Computed values

formula & space group & system & functional & remark & result & measured \\
\hline
TlIn$_{2}$Sn$_{2}$Cl$_{7}$ & #12 & - & r2SCAN+rVV10 & - & Sn–Cl nearest-neighbor distance 2.61 Å; In–Cl nearest-neighbor distance 2.78 Å; Tl–Cl nearest-neighbor distance 3.26 Å & - \\
InP (110) on ZnSe (110) & - & - & r2SCAN+rVV10 with dielectric-dependent hybrid r2SCAN band edges & - & VBO (InP relative to ZnSe) 0.76 eV & - \\
Mn5Si3-type Zr$_{5}$Si$_{3}$ & #193 & - & HSE06+D3 & - & formation energy from the elements -1.01 eV/atom & formation enthalpy -147 kcal/mol, or -0.797 eV/atom (hexagonal) \\
PbMnI₄ & C2/m & - & HSE06 & - & calculated energy gap 3.24 eV & - \\
Ta$_{27.1}$Al$_{2}$O$_{70.8}$ glass & - & - & r2SCAN+rVV10 & a learned potential made the glass & density 7.352 g/cm^3; Young's modulus of elasticity 92.049 GPa; ⟨CN_cation⟩ 5.506; average distance between bonded atoms 1.947 Å; formation energy -3.035 eV/atom & - \\
interface between VSn$_{2}$ and c-BN (001) & - & - & r²SCAN & - & interfacial energy per unit area (γ$_{int}$) 4.36 J/m^2 & - \\
Li$_{2}$B$_{10}$H$_{10}$ & #181 & for T = 300 K & r²SCAN & - & frequency at 50% cumulative lattice thermal conductivity 50 cm⁻¹; frequency at 90% cumulative lattice thermal conductivity 87 cm⁻¹ & - \\
Zr$_{4}$Mn & #87 & - & MACE-MPA-0 (machine-learned potential) & - & V/N 20.5 A^3/atom & - \\
CsMnP & P4/nmm & - & HSE06 & - & calculated energy gap 1.54 eV & - \\
InS & Pnnm & - & r²SCAN & - & density 4.91 g/cm^3; decomposition energy ΔE$_{d}$ (compound minus competing phases) -37 meV per atom; cohesive energy 3.38 eV/atom & density 5.18 g/cm³ \\
BaTeSe & #9 & for T = 300 K & r2SCAN+rVV10 & - & frequency at 50% cumulative lattice thermal conductivity 25 cm⁻¹; frequency at 90% cumulative lattice thermal conductivity 72 cm⁻¹ & - \\
amorphous Ge13Ga8Te41.1Se37.9 & - & - & HSE06 & a learned potential made the glass & calculated band gap excluding tail states 1.589 eV & - \\
Dy$_{3}$CoGaSe$_{7}$ & #173 & - & HSE06 & 4f levels left out & calculated energy gap 2.30 eV & - \\
NiCrN$_{2}$ & #122 & - & HSE06 & - & calculated E$_{g}$ (one spin channel) 2.30 eV & - \\
SrPtGa$_{3}$ & #15 & Li incorporated on the Ga sublattice (Li$_\text{Ga}$) (5-fold site), on 1 of 18 sublattice sites & r²SCAN & - & unit cell dimension a 6.300 Å; cell parameter along the b axis 10.48 Å; lattice parameter c 6.096 Å; average nearest-neighbor distance at the 5-coordinate dopant site 2.666 Å; volume change per atom 0.050 % & - \\
ScTaCo$_{2}$Sb$_{2}$ & #31 & hole transport & HSE06 + spin-orbit coupling & - & maximum S²σ/τ at room temperature for abs(S) ≥ 100 μV/K 6.2 ×10¹⁰ W/(m K² s) & - \\
C22H16Cl4CuS18 & P-1 & - & r2SCAN+rVV10 & - & formation energy from the elements 0.04 eV/atom & - \\
Sc$_{3}$IrCu$_{2}$ & #164 & - & r²SCAN & - & λ at the reflectance dip 390 nm; reflectivity at the bottom of the spectral dip 32 % & - \\
Mn$_{5}$Fe & #1 & - & PBEsol & - & V/N 10.2 A^3/atom & - \\
TaNb$_{4}$Mo & #65 & [100] axis strained uniaxially by +1% & LDA & - & calculated energy gap 0.00 eV & - \\
Zr$_{9}$S$_{2}$ (001)/tetragonal YSi$_{2}$ (103) stack & - & - & r2SCAN+rVV10 & - & ideal work of separation (W$_{sep}$) 3.33 J/m^2; smallest cross-interface atomic separation 2.60 Å; contact potential difference V$_{CPD}$ -0.64 eV & - \\
Ca$_{2}$Sc$_{4}$Bi$_{3}$O$_{2}$ & #139 & - & r²SCAN & - & Im ε$_{inter}$ at ħω = 3 eV 10; Im ε$_{inter}$ at ħω = 5 eV 8.6 & - \\
In2Sn2O7 & Fd-3m & electrons & HSE06 + spin-orbit coupling & - & thermopower S with 1e+18 carriers/cm³ at 600 K -381 uV/K; thermopower S with 1e+19 carriers/cm³ at 600 K -193 uV/K; thermopower S with 1e+20 carriers/cm³ at 600 K -60 uV/K & - \\
TmPtGa & #62 & - & r²SCAN & - & λ at the reflectance dip 440 nm; reflectivity at the bottom of the spectral dip 40 % & - \\